crystal	space group	case	functional	result
bixbyite yttrium(III) oxide	-	Au hopping between interstitial positions, charge state -1	HSE06	migration barrier (in all three dimensions) 1.66 eV
BaNb10SiO19	P63	-	r2SCAN	net moment 0.0 μB per atom